Computed values

formula	symmetry	functional	result
rhombohedral Sr2HgIrO6	#148	r2SCAN	electron DOS mass mde 1.1 m₀; effective density of states in the conduction band at room temperature 2.8e+19 per cm³; energy of the next same-spin conduction band above the lowest conduction band 0.34 eV; hole effective mass mh* 3.0 m₀; DOS effective mass m*_DOS (holes) 3.0 m₀; hole effective density of states (Nv) at room temperature 1.3e+20 per cm³
Ac3FeO6	Cmc21	r²SCAN+U	total magnetic moment per atom 0.50 μ_B/atom